DFT results

Crystal & Method & Result \\
\hline
junction between NaNbO3 and BaTiO3, pseudomorphic on KTaO3(001) & a dielectric-dependent hybrid+SOC & VBO (NaNbO3 relative to BaTiO3) -0.075 eV; calculated band gap of NaNbO3 3.147 eV; calculated band gap of BaTiO3 3.197 eV \\
junction between LaScO3 and SrHfO3, pseudomorphic on LaScO3(001) & a dielectric-dependent hybrid+SOC & VBO (LaScO3 relative to SrHfO3) 0.517 eV; calculated band gap of LaScO3 6.168 eV; calculated band gap of SrHfO3 6.402 eV \\